First-principles data

[PBEsol] BiTe (space group P-3m1), compare: elements: Eg (PBEsol) = 0.00 eV